First-principles data

crystal  symmetry  method  cell volume [Å³]  number of formula units Z
BaSr3O4  Pm-3m  DFT-PBEsol  143.7  1